Ni<sub>2</sub>SbSe<sub>3</sub> (No. 166)
functional: r2SCAN+rVV10
L* (CIELAB colour): 81
CIELAB a*: 0.00
b*: 2
C*<sub>ab</sub>: 2

Sr<sub>2</sub>Au<sub>6</sub>ZnAl (No. 12)
functional: r²SCAN
L* (CIELAB colour): 83
CIELAB a*: 1
b*: 1
C*<sub>ab</sub>: 2

BaZrSb<sub>2</sub> (No. 166)
functional: r2SCAN+rVV10
L* (CIELAB colour): 64
CIELAB a*: 5
b*: -8
C*<sub>ab</sub>: 9

SrCaMgZn (P4mm)
functional: r²SCAN
L* (CIELAB colour): 82
CIELAB a*: -3
b*: 0.00
C*<sub>ab</sub>: 3

Mg2Si (P4/nmm)
functional: r²SCAN
L* (CIELAB colour): 80
CIELAB a*: -3
b*: -2
C*<sub>ab</sub>: 4

ScTi2Ru3 (P4/mmm)
functional: r²SCAN
L* (CIELAB colour): 79
CIELAB a*: 4
b*: -2
C*<sub>ab</sub>: 5

Sc<sub>4</sub>Mg<sub>3</sub>Al (No. 166)
functional: r²SCAN
L* (CIELAB colour): 80
CIELAB a*: 0.00
b*: -1
C*<sub>ab</sub>: 1

Sc<sub>4</sub>Ru<sub>2</sub>GaSn (No. 166)
functional: r²SCAN
L* (CIELAB colour): 71
CIELAB a*: -2
b*: -4
C*<sub>ab</sub>: 4